First-principles data

[r2SCAN shifted to the HSE06 gap] alpha-silicon nitride: long-wavelength limit of the optical refractive index n_∞ = 1.96, ion-clamped dielectric constant = 3.83, n(589 nm) = 1.98, long-wavelength Δn = 0.011, birefringence Δn at 589 nm = 0.011, reciprocal dispersive power = 55 [expt.: refractive index 2.1 (α, single crystal); Si3N4 (phase not stated): electronic permittivity 4]
[r2SCAN shifted to the HSE06 gap] monoclinic silicon dioxide in C2/m, monoclinic: long-wavelength limit of the optical refractive index n_∞ = 1.36, ion-clamped dielectric constant = 1.86, n(589 nm) = 1.37, long-wavelength Δn = 0.002, birefringence Δn at 589 nm = 0.002, reciprocal dispersive power = 86 [expt.: SiO2 (amorphous): electronic permittivity 2.13; SiO2 (amorphous, fused quartz): refractive index 1.46 (visible); SiO2 (quartz, P3121): size of the birefringence 0.009 (approximate value)]
[r2SCAN+U+rVV10 shifted to the HSE06 gap] triclinic AuBrCl3Fe in P1, triclinic: long-wavelength limit of the optical refractive index n_∞ = 2.09, ion-clamped dielectric constant = 4.37, n(589 nm) = 2.27, long-wavelength Δn = 0.249, birefringence Δn at 589 nm = 0.341, direct-transition absorption onset at α = 1 × 10⁴ cm⁻¹ = 2.61 eV
[r2SCAN shifted to the HSE06 gap + SOC] monoclinic BiLaSe4Tl2 in P2/m, monoclinic: long-wavelength limit of the optical refractive index n_∞ = 3.48, ion-clamped dielectric constant = 12.1, n(589 nm) = 4.32, long-wavelength Δn = 0.156, birefringence Δn at 589 nm = 0.193, direct-transition absorption onset at α = 1 × 10⁴ cm⁻¹ = 1.03 eV
[r2SCAN shifted to the HSE06 gap] cubic Np3O12PbRb4 in Im-3m, cubic: long-wavelength limit of the optical refractive index n_∞ = 2.13, ion-clamped dielectric constant = 4.55, n(589 nm) = 2.22, reciprocal dispersive power = 17, direct-transition absorption onset at α = 1 × 10⁴ cm⁻¹ = 3.84 eV, computed offset of the absorption onset above the band gap = 0.74 eV
[r2SCAN shifted to the HSE06 gap] tetragonal Cs2O12SrV4 in P4/mmm, tetragonal: long-wavelength limit of the optical refractive index n_∞ = 1.85, ion-clamped dielectric constant = 3.42, n(589 nm) = 1.90, long-wavelength Δn = 0.117, birefringence Δn at 589 nm = 0.120, reciprocal dispersive power = 24
[r2SCAN shifted to the HSE06 gap] Ag2AsHSe4 in P1: long-wavelength limit of the optical refractive index n_∞ = 2.87, ion-clamped dielectric constant = 8.26, n(589 nm) = 3.65, long-wavelength Δn = 0.201, birefringence Δn at 589 nm = 0.652, direct-transition absorption onset at α = 1 × 10⁴ cm⁻¹ = 1.60 eV
[r2SCAN shifted to the HSE06 gap] ZnTaNbO6 in P21212: long-wavelength limit of the optical refractive index n_∞ = 2.16, ion-clamped dielectric constant = 4.67, n(589 nm) = 2.21, long-wavelength Δn = 0.079, birefringence Δn at 589 nm = 0.085, reciprocal dispersive power = 31
[r2SCAN+U shifted to the HSE06 gap] rhombohedral LiMo2O6Ta in R3, rhombohedral: long-wavelength limit of the optical refractive index n_∞ = 2.26, ion-clamped dielectric constant = 5.09, n(589 nm) = 2.39, long-wavelength Δn = 0.036, birefringence Δn at 589 nm = 0.042, reciprocal dispersive power = 9.3
[r2SCAN shifted to the HSE06 gap] trigonal ILiO6Pt in P-31c, trigonal: long-wavelength limit of the optical refractive index n_∞ = 2.15, ion-clamped dielectric constant = 4.61, n(589 nm) = 2.22, long-wavelength Δn = 0.275, birefringence Δn at 589 nm = 0.315, reciprocal dispersive power = 22
[r2SCAN+rVV10 shifted to the HSE06 gap] monoclinic Cl6Cs2Cu2Pb in C2/m, monoclinic: long-wavelength limit of the optical refractive index n_∞ = 1.86, ion-clamped dielectric constant = 3.48, n(589 nm) = 1.93, long-wavelength Δn = 0.058, birefringence Δn at 589 nm = 0.072, reciprocal dispersive power = 17
[r2SCAN+rVV10 shifted to the HSE06 gap] CsPrGeI6 in P312: long-wavelength limit of the optical refractive index n_∞ = 2.09, ion-clamped dielectric constant = 4.36, n(589 nm) = 2.22, long-wavelength Δn = 0.046, birefringence Δn at 589 nm = 0.080, reciprocal dispersive power = 11
[r2SCAN shifted to the HSE06 gap] cubic Rh2Se4Zn in Fd-3m, cubic: long-wavelength limit of the optical refractive index n_∞ = 3.49, ion-clamped dielectric constant = 12.2, n(589 nm) = 4.62, direct-transition absorption onset at α = 1 × 10⁴ cm⁻¹ = 1.62 eV, computed offset of the absorption onset above the band gap = 0.28 eV, direct-transition absorption onset at α = 10 × 10⁴ cm⁻¹ = 1.97 eV
[r2SCAN+rVV10 shifted to the HSE06 gap] triclinic C16H10CdN6S2 in P-1, triclinic: long-wavelength limit of the optical refractive index n_∞ = 1.96, ion-clamped dielectric constant = 3.83, n(589 nm) = 2.05, long-wavelength Δn = 0.672, birefringence Δn at 589 nm = 0.807, reciprocal dispersive power = 13
[r2SCAN+rVV10 shifted to the HSE06 gap] triclinic C12H8F2OS in P-1, triclinic: long-wavelength limit of the optical refractive index n_∞ = 1.86, ion-clamped dielectric constant = 3.45, n(589 nm) = 1.93, long-wavelength Δn = 0.482, birefringence Δn at 589 nm = 0.583, reciprocal dispersive power = 16
[r2SCAN+rVV10 shifted to the HSE06 gap] Cs3AuO in P63/mmc: long-wavelength limit of the optical refractive index n_∞ = 2.11, ion-clamped dielectric constant = 4.45, n(589 nm) = 2.31, long-wavelength Δn = 0.085, birefringence Δn at 589 nm = 0.155, direct-transition absorption onset at α = 1 × 10⁴ cm⁻¹ = 2.56 eV
[r2SCAN shifted to the HSE06 gap] tetragonal AgAsBeO4 in I-4, tetragonal: long-wavelength limit of the optical refractive index n_∞ = 1.76, ion-clamped dielectric constant = 3.10, n(589 nm) = 1.78, long-wavelength Δn = 0.024, birefringence Δn at 589 nm = 0.027, reciprocal dispersive power = 46
[r2SCAN+rVV10 shifted to the HSE06 gap] trigonal Br6HfSn in P-31c, trigonal: long-wavelength limit of the optical refractive index n_∞ = 2.15, ion-clamped dielectric constant = 4.61, n(589 nm) = 2.28, long-wavelength Δn = 0.142, birefringence Δn at 589 nm = 0.206, reciprocal dispersive power = 11
[r2SCAN+U shifted to the HSE06 gap] tetragonal potassium chromium trifluoride in I4/mcm, tetragonal: long-wavelength limit of the optical refractive index n_∞ = 1.55, ion-clamped dielectric constant = 2.40, n(589 nm) = 1.59, long-wavelength Δn = 0.102, birefringence Δn at 589 nm = 0.145, reciprocal dispersive power = 15
[r2SCAN+rVV10 shifted to the HSE06 gap] monoclinic K3Te6U2V in C2/m, monoclinic: long-wavelength limit of the optical refractive index n_∞ = 3.09, ion-clamped dielectric constant = 9.53, n(589 nm) = 2.66, long-wavelength Δn = 1.342, birefringence Δn at 589 nm = 0.267, direct-transition absorption onset at α = 1 × 10⁴ cm⁻¹ = 0.62 eV
[r2SCAN+U shifted to the HSE06 gap] triclinic FeLi4O12Te2V in P1, triclinic: long-wavelength limit of the optical refractive index n_∞ = 2.20, ion-clamped dielectric constant = 4.84, n(589 nm) = 2.33, long-wavelength Δn = 0.035, birefringence Δn at 589 nm = 0.040, reciprocal dispersive power = 10
[r2SCAN shifted to the HSE06 gap] PmHoO2Te in P21/m: long-wavelength limit of the optical refractive index n_∞ = 2.37, ion-clamped dielectric constant = 5.61, n(589 nm) = 2.50, long-wavelength Δn = 0.131, birefringence Δn at 589 nm = 0.178, direct-transition absorption onset at α = 1 × 10⁴ cm⁻¹ = 3.22 eV
[r2SCAN+rVV10 shifted to the HSE06 gap] β-Hg2MoO4 in P21/c: long-wavelength limit of the optical refractive index n_∞ = 2.31, ion-clamped dielectric constant = 5.35, n(589 nm) = 2.47, long-wavelength Δn = 0.206, birefringence Δn at 589 nm = 0.280, direct-transition absorption onset at α = 1 × 10⁴ cm⁻¹ = 2.75 eV
[r2SCAN+U shifted to the HSE06 gap] orthorhombic F3Mn2O in Cmcm, orthorhombic: long-wavelength limit of the optical refractive index n_∞ = 2.20, ion-clamped dielectric constant = 4.84, n(589 nm) = 4.31, long-wavelength Δn = 0.496, birefringence Δn at 589 nm = 1.666, direct-transition absorption onset at α = 1 × 10⁴ cm⁻¹ = 1.69 eV
[r2SCAN shifted to the HSE06 gap] rhombohedral AgO3Ru in R-3c, rhombohedral: long-wavelength limit of the optical refractive index n_∞ = 3.18, ion-clamped dielectric constant = 10.1, n(589 nm) = 3.91, long-wavelength Δn = 0.305, birefringence Δn at 589 nm = 0.064, direct-transition absorption onset at α = 1 × 10⁴ cm⁻¹ = 1.68 eV
[r2SCAN shifted to the HSE06 gap] Na6Zn(SO4)4·2H2O in P-1: long-wavelength limit of the optical refractive index n_∞ = 1.54, ion-clamped dielectric constant = 2.37, n(589 nm) = 1.55, long-wavelength Δn = 0.023, birefringence Δn at 589 nm = 0.024, reciprocal dispersive power = 84
[r2SCAN shifted to the HSE06 gap] triclinic AgMg2Nb2O8 in P-1, triclinic: long-wavelength limit of the optical refractive index n_∞ = 2.18, ion-clamped dielectric constant = 4.73, n(589 nm) = 2.44, long-wavelength Δn = 0.260, birefringence Δn at 589 nm = 0.436, direct-transition absorption onset at α = 1 × 10⁴ cm⁻¹ = 2.13 eV
[r2SCAN+U shifted to the HSE06 gap] monoclinic CdMnO7V2 in C2, monoclinic: long-wavelength limit of the optical refractive index n_∞ = 2.16, ion-clamped dielectric constant = 4.69, n(589 nm) = 2.30, long-wavelength Δn = 0.124, birefringence Δn at 589 nm = 0.138, reciprocal dispersive power = 9.1
[r2SCAN shifted to the HSE06 gap] Rb4CaPu3O12 in Im-3m: long-wavelength limit of the optical refractive index n_∞ = 2.27, ion-clamped dielectric constant = 5.17, n(589 nm) = 2.83, direct-transition absorption onset at α = 1 × 10⁴ cm⁻¹ = 2.24 eV, computed offset of the absorption onset above the band gap = 0.22 eV, direct-transition absorption onset at α = 10 × 10⁴ cm⁻¹ = 2.26 eV
[r2SCAN shifted to the HSE06 gap] TiSn4O10 in P-1: long-wavelength limit of the optical refractive index n_∞ = 2.03, ion-clamped dielectric constant = 4.13, n(589 nm) = 2.08, long-wavelength Δn = 0.125, birefringence Δn at 589 nm = 0.131, reciprocal dispersive power = 27
[r2SCAN+U shifted to the HSE06 gap] monoclinic Ag2CoF8Tl in P2/m, monoclinic: long-wavelength limit of the optical refractive index n_∞ = 1.85, ion-clamped dielectric constant = 3.44, n(589 nm) = 2.23, long-wavelength Δn = 0.413, birefringence Δn at 589 nm = 1.001, direct-transition absorption onset at α = 1 × 10⁴ cm⁻¹ = 2.28 eV
[r2SCAN+rVV10 shifted to the HSE06 gap] monoclinic BiCmI6 in C2, monoclinic: long-wavelength limit of the optical refractive index n_∞ = 2.28, ion-clamped dielectric constant = 5.20, n(589 nm) = 2.42, long-wavelength Δn = 0.035, birefringence Δn at 589 nm = 0.045, reciprocal dispersive power = 12